crystal & space group & system & theory & result \\
\hline
Ba3 Bi4 Cu2 Mg2 & P$\bar{3}$m1, no. 164 & -2% (0001) biaxial strain & r2SCAN & E$_{strained}$ − E$_{unstrained}$ 8.264 meV per atom; mean biaxial stress (tension positive) -2.020 GPa \\
stannite Cu$_{2}$ZnSiTe$_{4}$ & I$\bar{4}$2m, no. 121 & [110] axis strained uniaxially by -1.5% & PET-MAD-S 1.6 (machine-learned potential) & E$_{strained}$ − E$_{unstrained}$ 1.322 meV per atom; uniaxial stress σ (positive in tension) -1.046 GPa \\